TiAl3-type NbGa$_{3}$; r²SCAN with spin–orbit coupling (remark: The undoped crystal's own electrons and holes change the coefficient by 10 μV/K or more up to 10²¹ per cm³ at 300 K, up to 10²¹ at 600 K and up to 10²¹ at 900 K, and the second set's often at heavier doping and lower temperature too. Those values, of which some even have their sign reversed, hang on the overlap, and on giving electrons and holes the same relaxation time. HSE06 gives these bands no gap); intrinsic a-axis thermopower at 300 K: 5 uV/K; intrinsic a-axis thermopower at 600 K: 16 uV/K; intrinsic a-axis thermopower at 900 K: 22 uV/K; Seebeck coefficient along c at zero doping and T = 300 K: -21 uV/K; Seebeck coefficient along c at zero doping and T = 600 K: -21 uV/K; Seebeck coefficient along c at zero doping and T = 900 K: -19 uV/K